Crystal & Symmetry & Theory & Remark & Result \\
\hline
Ru$_{5}$Mo$_{2}$W & Fmm2, No. 42 & PBEsol & - & cell volume (Z = 4) 451.6 Å³ \\
SnNa$_{2}$Br$_{4}$ & Cmmm, No. 65 & r2SCAN & - & cell volume V 435.1 Å³; number of formula units Z 2 \\
Nb$_{3}$TaAs$_{2}$P$_{2}$ & Cm, No. 8 & PET-MAD-S 1.6 (machine-learned potential) & - & unit-cell volume (16 atoms) 267.5 Å³ \\
ZnMgTe$_{2}$ & P$\bar{4}$m2, No. 115 & PBE & - & unit cell volume (4 atoms) 129.3 Å³ \\
InAgMgSe$_{3}$ & Cm, No. 8 & HSE06 & - & cell volume V 331.0 Å³; number of formula units Z 2 \\
La3N2Se & Cmcm & r2SCAN & - & unit-cell volume (Z = 4) 548.2 Å³ \\
FeLuTeO$_{6}$ & P$\bar{3}$1c, No. 163 & r2SCAN+U & - & volume of the conventional unit cell 217.6 Å³; number of formula units Z 2 \\
Ru$_{2}$Eu$_{3}$Ge$_{3}$ & Cmcm, No. 63 & PBE+U & - & conventional cell volume 730.2 Å³; number of formula units Z 4; volume per atom 22.82 Å³ \\
Hg$_{5}$STe$_{4}$ & R3m, No. 160 & MACE-MPA-0 (machine-learned potential) & - & cell volume V (hexagonal axes) 1053 Å³; number of atoms in the cell 30; volume per atom 35.11 Å³ \\
RhCoGe & P4/nmm, No. 129 & r2SCAN & - & conventional cell volume (Z = 2) 79.74 Å³; volume per atom 13.29 Å³ \\
RbCsO$_{2}$ & Imm2, No. 44 & MS-PBEl & - & unit-cell volume 211.1 Å³; number of formula units Z 2 \\
ZnHf$_{3}$O & Cmcm, No. 63 & HSE06 & - & cell volume 327.2 Å³; number of formula units Z 4 \\
dicobalt silicide (Co$_{2}$Si) & P$\bar{6}$2m, No. 189 & MACE-MPA-0 (machine-learned potential) & - & unit-cell volume 100.2 Å³; number of formula units Z 3 \\
AlZn$_{3}$ScO$_{6}$ & R3m, No. 160 & PBEsol & - & unit-cell volume (hexagonal axes) 367.3 Å³; number of atoms in the cell 33 \\
yttrium scandate (YScO$_{3}$) & Pnma, No. 62 & SevenNet-l3i5 (machine-learned potential) & - & unit cell volume 251.6 Å³; number of formula units Z 4 \\
GaTi$_{4}$Hf$_{2}$CsSi$_{9}$Te$_{2}$ & Imm2, No. 44 & r2SCAN+rVV10 & - & unit-cell volume (38 atoms) 679.4 Å³ \\
VIn$_{3}$O$_{7}$ & R3m, No. 160 & r2SCAN & - & unit cell volume (hexagonal axes, 33 atoms) 489.2 Å³ \\
IrHgCl$_{6}$ & C2, No. 5 & rev-vdW-DF2 & doubtful & cell volume 401.5 Å³; number of atoms in the cell 16 \\
BaSr2PtO6 & P21/c & r2SCAN & - & volume of the conventional unit cell 314.0 Å³; number of atoms in the cell 20 \\
Ga$_{4}$Ba$_{3}$Ge$_{4}$ & C2/m, No. 12 & r2SCAN & - & conventional cell volume 567.4 Å³; number of formula units Z 2; volume per atom 25.79 Å³ \\
Pt$_{3}$CoGeSi$_{3}$ & Pm, No. 6 & SevenNet-0 (machine-learned potential) & - & volume of the conventional unit cell (Z = 1) 118.4 Å³; volume per atom 14.80 Å³ \\
HgCdS$_{2}$ & Cm, No. 8 & PET-OMat-S (machine-learned potential) & - & cell volume (16 atoms) 424.9 Å³; volume per atom 26.55 Å³ \\
cubic calcium hafnate & - & PBE & - & cell volume (Z = 1) 68.98 Å³ \\
TiCrCN & Pmmm, No. 47 & PBE & - & volume of the unit cell (Z = 1) 37.69 Å³ \\
TiSi3O8 & Cmmm & vdW-DF2 & - & unit cell volume (24 atoms) 216.5 Å³ \\
C$_{20}$H$_{8}$O$_{2}$ & P2$_{1}$/c, No. 14 & HSE06+D3 & - & cell volume V 590.7 Å³; number of formula units Z 2; volume per atom 9.845 Å³ \\
TiIrAl & P-62m & optB86b-vdW & - & conventional cell volume (9 atoms) 135.9 Å³ \\
CaPtGe & P213 & r2SCAN & - & conventional cell volume 269.1 Å³; number of atoms in the cell 12; volume per atom 22.42 Å³ \\
Na3Co2AlO6 & P-3m1 & r2SCAN+U & - & conventional cell volume 112.0 Å³; number of atoms in the cell 12; volume per atom 9.330 Å³ \\
Ruddlesden–Popper Sn$_{2}$Ba$_{3}$O$_{7}$ & - & r2SCAN & - & unit cell volume (Z = 2) 371.5 Å³ \\
CdBeGe$_{2}$As$_{4}$ & I$\bar{4}$, No. 82 & PBEsol & - & unit-cell volume 354.7 Å³; number of atoms in the cell 16; volume per atom 22.17 Å³ \\
rock-salt SrO & Fm-3m & LDA & - & unit cell volume 129.9 Å³; number of atoms in the cell 8 \\